Simulation summary

BiSn3Te4 [R-3m, #166] / r2SCAN+rVV10 / states at the Fermi level: 0.53 per eV per atom
ordered Hf0.2Ti0.8Se2 [P-3m1, #164] / r2SCAN+rVV10 / elastic constant (C11): 120 GPa / elastic constant (C12): 26.7 GPa / elastic constant (C13): 11.6 GPa / elastic constant (C33): 38.7 GPa / elastic constant (C44): 13.1 GPa / elastic constant (C14): -3.8 GPa
Ba2Bi2Se5 [P-3m1, #164] / r2SCAN+rVV10 / energy of formation: -1.24 eV/atom
NPSr2Zn [P21/m, #11] / DFT-r2SCAN / energy above hull: 0.0 meV/atom / cohesive energy: 3.63 eV/atom / density: 4.37 g/cm³
SnSr4Te5 [P-3m1, #164] / r2SCAN+rVV10 / volume: 36.3 Å³/atom
PuBe4H12 [Im-3] / DFT-r2SCAN / volume: 7.4 Å³/atom
AgCaO4V [P21/m, #11] / r2SCAN shifted to the HSE06 gap / refractive index at long wavelengths: 1.86 / electronic permittivity: 3.47 / refractive index at 589 nm: 1.91 / birefringence at long wavelengths: 0.082 / birefringence at 589 nm: 0.097 / Abbe number: 25
Sb4Sc5Se [Immm, #71] / DFT-r2SCAN / unscreened plasma energy of free electrons: 3.05 eV / least unscreened plasma energy over polarisations: 2.78 eV / lowest plasmon: 16.12 eV / sunlight absorbed by an opaque piece: 58 % / daylight through a 10 nm film: 31 % / width of hyperbolic range: 0.00 eV